DFT results

- amorphous Ge44Sb17Se39: r2SCAN+rVV10 (remark: a learned potential made the glass) mean Born charge (Ge) 1.50 e, mean Born charge (Sb) 1.10 e, mean Born charge (Se) -2.10 e
- glassy SnZnWOx (Sn:Zn:W = 48:34:18): r2SCAN+rVV10 (remark: a learned potential made the glass) mean Born charge (O) -2.03 e, mean Born charge (Sn) 4.11 e, mean Born charge (W) 5.47 e, mean Born charge (Zn) 2.29 e
- glassy TaAlZrOx (Ta:Al:Zr = 74:16:10): r2SCAN+rVV10 (remark: a learned potential made the glass) mean Born charge (Al) 3.31 e, mean Born charge (O) -2.39 e, mean Born charge (Ta) 5.97 e, mean Born charge (Zr) 5.31 e
- amorphous Sn69Zn31 oxide: r2SCAN+rVV10 (remark: a learned potential made the glass) mean Born charge (O) -2.06 e, mean Born charge (Sn) 4.06 e, mean Born charge (Zn) 2.20 e
- glassy zirconium titanium hafnium oxide (Ti/(Zr+Ti+Hf) = 0.21, Hf/(Zr+Ti+Hf) = 0.12): r2SCAN+rVV10 (remark: a learned potential made the glass) mean Born charge (Hf) 5.17 e, mean Born charge (O) -2.58 e, mean Born charge (Ti) 4.79 e, mean Born charge (Zr) 5.28 e
- glassy ZnAlOx (Zn:Al = 72:28): r2SCAN+rVV10 (remark: a learned potential made the glass) mean Born charge (Al) 2.67 e, mean Born charge (O) -1.95 e, mean Born charge (Zn) 2.04 e
- glassy TiLaAlOx (Ti:La:Al = 52:36:12): r2SCAN+rVV10 (remark: a learned potential made the glass) mean Born charge (Al) 3.00 e, mean Born charge (La) 4.33 e, mean Born charge (O) -2.45 e, mean Born charge (Ti) 4.58 e
- glassy Ge–Se–S (48 at.% Ge, 32 at.% Se and 20 at.% S): r2SCAN+rVV10 (remark: a learned potential made the glass) mean Born charge (Ge) 2.20 e, mean Born charge (S) -2.12 e, mean Born charge (Se) -1.94 e
- amorphous Hf52Sc24Si17Al7 oxynitride with 50% N: r2SCAN+rVV10 (remark: a learned potential made the glass) mean Born charge (Al) 2.82 e, mean Born charge (Hf) 4.74 e, mean Born charge (N) -3.04 e, mean Born charge (O) -2.54 e, mean Born charge (Sc) 3.78 e, mean Born charge (Si) 3.30 e
- glassy HfAlOx (Hf:Al = 64:36): r2SCAN+rVV10 (remark: a learned potential made the glass) mean Born charge (Al) 3.00 e, mean Born charge (Hf) 4.83 e, mean Born charge (O) -2.29 e
- amorphous Ta57La43 oxide: r2SCAN+rVV10 (remark: a learned potential made the glass) mean Born charge (La) 4.35 e, mean Born charge (O) -2.44 e, mean Born charge (Ta) 5.57 e
- glassy Hf-Si-Y-O-N (cation ratio Hf:Si:Y = 59:23:18, N/(N+O) = 0.24): r2SCAN+rVV10 (remark: a learned potential made the glass) mean Born charge (Hf) 4.76 e, mean Born charge (N) -2.84 e, mean Born charge (O) -2.41 e, mean Born charge (Si) 3.43 e, mean Born charge (Y) 3.89 e